Computed values

Calculations on Pu3UP4 (#221) with DFT (r2SCAN) yield a cell volume of 187.5 Å³ and a number of formula units Z of 1.
With PET-OMat-S (machine-learned potential), we obtain for Al4Ag3La2Ge (#115) a cell volume of 213.9 Å³, a number of formula units Z of 1 and a volume per atom of 21.39 Å³.
With DFT (LDA), we obtain for Sn5Pb7Si4 (P3m1) a cell volume (Z = 1) of 494.4 Å³.
Calculations on Co2Mn (#139) with DFT (r2SCAN) yield a cell volume (Z = 8) of 279.4 Å³.
With DFT (r2SCAN), we obtain for Ti2Si3 (P63/mmc) a cell volume of 165.6 Å³ and a number of atoms in the cell of 10.
With Stillinger-Weber (force field), we obtain for ordered ZnSe0.5Te0.5 (#156) a cell volume of 102.6 Å³, a number of atoms in the cell of 4 and a volume per atom of 25.64 Å³.
With SevenNet-l3i5 (machine-learned potential), we obtain for BN (boron nitride) (#216) a cell volume of 47.36 Å³ and a number of formula units Z of 4.
With hybrid DFT (HSE06), we obtain for TlKCl2 (#225) a cell volume (Z = 4) of 458.0 Å³.
With DFT-PBE, we obtain for Si2GeO6 (C2) a cell volume of 245.7 Å³, a number of formula units Z of 2 and a volume per atom of 13.65 Å³.
With r2SCAN+rVV10, we obtain for Hf3SSe3Te2 (#156) a cell volume of 238.7 Å³, a number of formula units Z of 1 and a volume per atom of 26.52 Å³.
Calculations on NiRbI3 (#194) with SevenNet-l3i5 (machine-learned potential) yield a cell volume of 372.1 Å³ and a number of atoms in the cell of 10.
With DFT (r2SCAN), we obtain for ordered CsCl0.5I0.5 (#123) a cell volume of 208.6 Å³ and a number of atoms in the cell of 4.
Calculations on BaK (#63) with DFT-PBE yield a cell volume of 553.0 Å³ and a number of formula units Z of 4.
With r2SCAN+U, we obtain for IrTiMnO6 (#162) a cell volume (18 atoms) of 178.9 Å³.
Calculations on SrPdSb3 (I4mm) with DFT (r2SCAN) yield a cell volume of 273.9 Å³ and a number of atoms in the cell of 10.
Calculations on PbSnCu4S6 (#8) with DFT (LDA) yield a cell volume (Z = 2) of 467.1 Å³.